DFT results

[r²SCAN] Mg₂CdWN₄ (space group Pc): volume of the conventional unit cell = 218.2 Å³, number of formula units Z = 2